DFT results

Ag23CdTcSb7O32 (space group C2); r2SCANh; unit-cell volume: 1759 Å³; number of atoms in the cell: 128
Ge3 O8 Ti1 (space group C2/m); DFT-PBE; unit-cell volume (24 atoms): 240.1 Å³; volume per atom: 10.00 Å³
Cu1 Sn2 Ti6 (space group P-62m); DFT (r2SCAN); unit-cell volume: 160.7 Å³; number of atoms in the cell: 9
As8 Cd1 Mg3 (space group C222); DFT (r2SCAN); unit-cell volume: 587.2 Å³; number of formula units Z: 2; volume per atom: 24.47 Å³
NdZnAsO (space group P4/nmm); DFT (r2SCAN); unit-cell volume: 147.5 Å³; number of atoms in the cell: 8
SrMg6Al2 (space group P4/mmm); vdW-DF-cx; unit-cell volume: 220.2 Å³; number of atoms in the cell: 9
Cu7 Mg1 S5 Se3 (space group P3m1); DFT-PBEsol; unit-cell volume (Z = 1): 296.0 Å³
LaCo2As2 (space group Fmmm); SevenNet-0 (machine-learned potential); unit-cell volume (20 atoms): 348.8 Å³
Cs2PbCl2At2 (space group I4/mmm); DFT (r2SCAN); unit-cell volume (14 atoms): 638.6 Å³
Nb1 Te4 Zr1 (space group C2/m); rev-vdW-DF2; unit-cell volume: 334.2 Å³; number of atoms in the cell: 12; volume per atom: 27.85 Å³
Ni3 Y1 Zn2 (space group P6/mmm); DFT-PBEsol; unit-cell volume: 84.86 Å³; number of atoms in the cell: 6
Ni1 P2 W1 (space group P-3m1); DFT-PBEsol; unit-cell volume: 52.79 Å³; number of atoms in the cell: 4; volume per atom: 13.20 Å³